Computed values

compound, space group, method, energy above hull (E_hull) [meV atom⁻¹], cohesive energy of the solid [eV per atom], density of states at the Fermi level [per eV per atom], bare Sommerfeld coefficient [mJ/(mol K²)], ρ_calc [g/cm3], ΔH_f (incl. SOC) [eV per atom]
Mg3AuBi, "P21/m, #11", r2SCAN, 94, 2.51, 0.31, 3.65, 6.81, -0.344